First-principles data

GGA-PBE run on titanium nitride TiN finished: volume of the conventional unit cell (Z = 4) = 76.87 Å³
MACE-MPA-0 (machine-learned potential) run on PbMn5SeTe5 (space group P3m1) finished: unit cell volume (Z = 1) = 404.9 Å³
r2SCAN+rVV10 run on Zr2Se2S (space group Fddd) finished: unit cell volume (Z = 16) = 1752 Å³, volume per atom = 21.90 Å³
PET-OMAD-S (machine-learned potential) run on TiSi3O8 (space group Cmmm) finished: cell volume V (Z = 2) = 203.2 Å³
GGA-PBEsol run on magnesium zirconium titanium oxide Mg2ZrTiO6 (space group I4/m) finished: unit cell volume (20 atoms) = 225.6 Å³
r²SCAN run on intermetallic RhInGa (space group P-62m) finished: unit cell volume = 152.3 Å³, number of atoms in the cell = 9, volume per atom = 16.92 Å³
r²SCAN run on intermetallic Hf9Cr4Fe (space group P6_3/mmc) finished: unit cell volume (Z = 2) = 537.6 Å³
GGA-PBEsol run on intermetallic YLaAl4 (space group F-43m) finished: volume of the conventional unit cell = 501.3 Å³, number of atoms in the cell = 24
GGA-PBEsol run on In2AlGa3As4Sb2 (space group P1) (remark: doubtful: it relaxed to a cell whose proportions differ from the given one's by over 8%) finished: volume of the conventional unit cell = 315.7 Å³, number of formula units Z = 1
PET-MAD-S 1.6+D3(BJ) (machine-learned potential) run on Cs5Ca2As3 (space group I4/mmm) finished: unit cell volume = 767.2 Å³, number of formula units Z = 2
r²SCAN run on tin phosphide Sn3P4 (space group C2/m) finished: unit cell volume = 322.0 Å³, number of atoms in the cell = 14, volume per atom = 23.00 Å³
PBE+D3(BJ) run on WMoS3Se (space group P3m1) finished: volume of the unit cell = 107.5 Å³, number of formula units Z = 1
TPSS run on InGaPAs (space group P3m1) finished: conventional cell volume = 99.11 Å³, number of formula units Z = 1, volume per atom = 24.78 Å³
HSEsol run on Nb2Pt (space group P4/nmm) finished: unit cell volume (6 atoms) = 100.1 Å³
r²SCAN run on Fe5Sb4 (space group P63/mmc) finished: conventional cell volume (18 atoms) = 318.4 Å³
GGA-PBEsol run on praseodymium cobalt manganese silicide PrCoMnSi2 (space group I-4m2) finished: unit-cell volume = 147.8 Å³, number of formula units Z = 2
GGA-PBE run on rock-salt NbC (space group Fm-3m) finished: unit cell volume = 90.09 Å³, number of atoms in the cell = 8
TPSSh run on In4AlGaAs4Sb2 (space group P1) finished: cell volume V = 343.9 Å³, number of formula units Z = 1
GGA-PBEsol run on intermetallic BaPtAuIn (space group R3m) finished: conventional cell volume (hexagonal axes, 12 atoms) = 310.0 Å³
PBE+D3(BJ) run on hexagonal GaTe finished: volume of the unit cell (8 atoms) = 239.3 Å³
GGA-PBE run on Cu2GaAl2 (space group P3m1) finished: volume of the unit cell = 76.56 Å³, number of formula units Z = 1
MACE-MPA-0 (machine-learned potential) run on Na4SrCSe (space group P-6m2) (remark: doubtful: it relaxed to a cell whose proportions differ from the given one's by over 8%) finished: volume of the unit cell (Z = 1) = 181.0 Å³
r2SCAN+rVV10 run on copper osmium chloride Cu2OsCl6 (space group R-3) finished: unit cell volume (hexagonal axes, 27 atoms) = 559.2 Å³
r2SCAN+U+rVV10 run on strontium copper oxide SrCu2O3 (space group Cmmm) finished: volume of the unit cell (Z = 2) = 156.2 Å³
r2SCAN+rVV10 run on Ag2GeSiTe4 (space group Fmm2) finished: unit cell volume = 957.1 Å³, number of formula units Z = 4
GGA-PBEsol run on TiSn2SiO8 (space group P3m1) finished: unit-cell volume = 292.5 Å³, number of atoms in the cell = 12, volume per atom = 24.37 Å³
GGA-PBE run on β-Ti finished: cell volume (2 atoms) = 34.47 Å³
PET-OMat-S (machine-learned potential) run on indium gallium arsenide InGaAs2 (space group Pmn2_1) finished: unit cell volume = 212.8 Å³, number of formula units Z = 2
PET-OMAD-S (machine-learned potential) run on Sc4AsTe3 (space group Cmmm) finished: unit cell volume = 371.7 Å³, number of formula units Z = 2
MACE-MPA-0 (machine-learned potential) run on intermetallic RhPt2Cu2Ni3 (space group C2/m) finished: cell volume (Z = 2) = 206.2 Å³, volume per atom = 12.89 Å³
r²SCAN run on manganese molybdenum nitride MnMoN2 (space group P6_3/mmc) finished: volume of the unit cell = 79.84 Å³, number of formula units Z = 2
r2SCAN+D3(BJ) run on Cs2SiF6 (space group Fm-3m) finished: unit-cell volume = 686.9 Å³, number of formula units Z = 4